DFT results

We ran PET-OMAD-S (machine-learned potential) on caesium germanium bromide (CsGeBr₃) (P4/mmm) and found that its atomic volume is 32.7 A^3/atom.
We ran PBEsol on HgCaSrF₆ (Imm2) and found that its frequency of the lowest Γ-point optical mode (negative values denote imaginary frequencies) is 80.64 cm-1, its average ε∞ is 2.715 and its mean long-wavelength refractive index is 1.648.
We ran r2SCAN on Co₂La₂Br (P-6m2) and found that its width of the energy window where the principal components of Re ε differ in sign is 0.00 eV, its chroma C* is 6, its perceptual lightness L* is 74, its a* is -3, its color coordinate b* is 5 and its minimum ħω_p over polarizations is 0.95 eV.
When the amorphous Be₀.₆Tb₀.₄O₁.₂/GaN insulator-semiconductor interface is calculated with r2SCAN with hybrid band edges (remark: a learned potential made the glass; 4f levels left out), the VBM of the semiconductor relative to the insulator is 1.287 eV.
We ran r2SCAN on Au₄CaGe₂ (C2/m) and found that its rms electron velocity at the Fermi level is 8.68 10⁵ m/s, its a-axis plasma energy ħω_p is 4.97 eV, its intraband plasma frequency for b-axis polarisation is 4.16 eV and its Drude plasma frequency for E ∥ c is 3.38 eV.
When Hf₂N₂S (P6₃/mmc) is calculated with r2SCAN, the square root of the per-axis mean-square displacement (MSD) of Hf at 0 K is 0.027 Å, the square root of the per-axis mean-square displacement (MSD) of N at 0 K is 0.049 Å and the square root of the per-axis mean-square displacement (MSD) of S at 0 K is 0.046 Å.
When amorphous Sm0.7Ba0.3O1.35 on GaN is calculated with r2SCAN with hybrid band edges (remark: a learned potential made the glass; this method failed a lab check: barrier for electrons; 4f levels left out), the CBM of the insulator relative to the semiconductor is 1.154 eV.
When WTcIr2 (Cmcm) is calculated with r2SCAN, the 5d-projected electron count per W site in the occupied bands is 4.9, the centre of gravity of the occupied W 5d states with respect to the Fermi energy is -3.22 eV, the 4d-projected electron count per Tc site in the occupied bands is 6.1, the centre of gravity of the occupied Tc 4d states with respect to the Fermi energy is -2.90 eV, the 5d-projected electron count per Ir site in the occupied bands is 7.8 and the centre of gravity of the occupied Ir 5d states with respect to the Fermi energy is -3.70 eV.
When C30H32Cl2Cu2N6O2S2 (C2/m) is calculated with r2SCAN+rVV10 shifted to the HSE06 gap, the calculated absorption edge offset above Eg is 0.06 eV, the direct absorption onset at α = 10 μm⁻¹ is 2.67 eV, the optical absorption coefficient for vertical transitions at a wavelength of 589 nm is 0.00 per μm and the theoretical maximum power conversion efficiency of a 0.5 μm thick solar cell from direct absorption is 10.3 %.
When lithium barium orthosilicate (Li₂BaSiO₄) (P6₃cm) is calculated with r2SCAN, the bulk modulus B0 is 82 GPa.
When conduction-band electrons in GaBiO₂S (P4mm) is calculated with HSE06 with spin–orbit coupling, the Seebeck coefficient at 900 K and a carrier concentration of 1e+18 cm⁻³ is -509 uV/K, the Seebeck coefficient at 900 K and a carrier concentration of 1e+19 cm⁻³ is -314 uV/K and the Seebeck coefficient at 900 K and a carrier concentration of 1e+20 cm⁻³ is -147 uV/K.
We ran r2SCAN+rVV10 on La2H2ICl3 (P3m1) and found that its hull distance is 4 meV atom⁻¹, its cohesive energy Ec is 4.31 eV per atom, its mass per unit volume is 4.37 g/cm^3 and its formation enthalpy with spin-orbit coupling is -1.997 eV per atom.
When the (001) facet of Cd₂Ba₂Sb₃ (C2/m) (terminated by Ba over Sb, from the bulk band edges) is calculated with r2SCAN+rVV10, the surface electron affinity is 2.92 eV.
We ran r2SCAN+D3 on VRu₂Si (Fm-3m) and found that its formation energy from the elements is -0.67 eV per atom.
We ran HSE06 on AlBiO₃ (P4mm) (at 20 gigapascals) and found that its unit cell dimension a is 3.647 Å, its c-axis lattice parameter is 3.724 Å, its mass per unit volume is 9.520 g/cm^3, its mean nearest-neighbor separation is 1.923 Å, its shortest bond length from Al to its first coordination sphere is 1.799 Å and its longest center-to-vertex distance in the Al coordination polyhedron is 1.830 Å. As measured, AlBiO3 (perovskite, R3c) at ambient pressure has a density of 8.201 g/cm³ (from unit-cell volume).
When SRO (SrRuO₃) (Cm) is calculated with r2SCAN (remark: elastically unstable), the second-order elastic constant C11 is 187 GPa, the second-order elastic constant C12 is 75.2 GPa, the second-order elastic constant C13 is 93.8 GPa, the second-order elastic constant C22 is 195 GPa, the second-order elastic constant C23 is 85.0 GPa and the second-order elastic constant C33 is 230 GPa.
We ran HISS+SOC on CuAgCd (I4mm) and found that its electronic DOS in a window of about ±0.2 eV centered on the Fermi energy is 0.229 states/eV per atom and its Fermi velocity averaged over the Fermi surface is 14.19 10⁵ m/s.
We ran r2SCAN on Ga₄RuCoSc₃ (P-6) and found that its atomic volume is 16.4 A^3/atom.
When amorphous Si62La38 oxide is calculated with r2SCAN+rVV10 (remark: a learned potential made the glass), the vibrational specific heat (harmonic, T = 100 K) is 0.205 J/(g K), the vibrational specific heat (harmonic, T = 150 K) is 0.298 J/(g K), the vibrational specific heat (harmonic, T = 200 K) is 0.371 J/(g K), the vibrational specific heat (harmonic, T = 250 K) is 0.429 J/(g K), the vibrational specific heat (harmonic, T = 300 K) is 0.476 J/(g K) and the vibrational specific heat (harmonic, T = 400 K) is 0.544 J/(g K).
We ran r2SCAN on the (010) surface of Ba8NiPdAu2 (P2/m) (ending in half a plane of Ba2Pd over Ba2Au) and found that its Δz of surface Ba (positive away from the slab center) is -0.13 Å and its Δz of surface Pd (positive away from the slab center) is -0.42 Å.
When Mg₂K₃RbGe₂ (Pm) is calculated with r2SCAN, the me* (DOS) is 0.13 mₑ, the effective conduction band density of states (300 K) is 1.2e+18 cm⁻³, the energy of the next conduction band above the lowest one is 0.34 eV, the effective hole mass is 1.4 mₑ, the valence band DOS mass is 1.8 mₑ and the effective valence band density of states (300 K) is 6.1e+19 cm⁻³.
We ran HSE06 on La on Hf's site next to S on O's site in monoclinic HfO2 (P21/c) (remark: La_Hf–S_O(+5) may not be converged; the host may rearrange around La_Hf–S_O(+5); a level of La_Hf–S_O may be missing) and found that its metastable charge-state transition level (5+/4+) referenced to the VBM is 1.81 eV and its metastable charge-state transition level (5+/4+) under the CBM is 3.88 eV.
We ran r2SCAN with HSE06 band edges on H in an interstitial position in Cd₂GeSiP₄ (I-4) (optimal growth conditions for forming the defect) and found that its formation energy at the VBM for charge state +1 is 0.54 eV and its formation energy at the VBM for charge state -1 is 3.19 eV.
When conduction-band electrons in SnZrTe₄ (Cmc2₁) is calculated with HSE06 with spin–orbit coupling, the Seebeck coefficient at 300 K and a carrier concentration of 1e+18 cm⁻³ is -465 uV/K, the Seebeck coefficient at 300 K and a carrier concentration of 1e+19 cm⁻³ is -273 uV/K, the Seebeck coefficient at 300 K and a carrier concentration of 1e+20 cm⁻³ is -120 uV/K and the Seebeck coefficient at 300 K and a carrier concentration of 1e+21 cm⁻³ is -26 uV/K.
When Li on Sr's site in SrZr4(AsO4)6 (R-3) is calculated with r2SCAN with HSE06 band edges, the no. of unpaired electrons for defect charge +2 is 1, the no. of unpaired electrons for defect charge +1 is 0.00, the no. of unpaired electrons for defect charge 0 is 1 and the no. of unpaired electrons for defect charge -1 is 0.00.
When RhMgSr₂O₆ (I4/m) is calculated with r2SCAN, the Pugh's ratio B/G is 2.61, the longitudinal speed of sound is 6.20 km s⁻¹, the transverse sound velocity is 3.12 km s⁻¹, the Debye-averaged speed of sound is 3.50 km s⁻¹, the θ_Debye is 454 K and the theoretical minimum κL is 1.3 W/m·K.
When YZnGa2Al4 (P4/mmm) is calculated with SCAN+rVV10, the electronic DOS in a window of about ±0.2 eV centered on the Fermi energy is 0.434 states/eV per atom.
When ScRb₂CsP₂O₈ (P-3m1) is calculated with r2SCAN+D3(BJ)-ATM, the formation energy from the elements is -2.81 eV per atom.
We ran PET-OMat-S (machine-learned potential) on PdCoZr₂Si₂ (C2/m) and found that its formation energy from the elements is -0.84 eV per atom.
We ran HSE12 on Sr₂ZnPBi (Cmc2₁) (at 2 gigapascals) and found that its calculated bandgap is 0.56 eV.
When the (100) facet of ZrSc₂O (Cmmm) is calculated with r2SCAN, the work function φ is 3.53 eV.
When MnFeSbO6 (P42nm) is calculated with r2SCAN+U (remark: without LO-TO splitting), the highest phonon wavenumber at q = 0 (without LO–TO splitting) is 770 cm-1.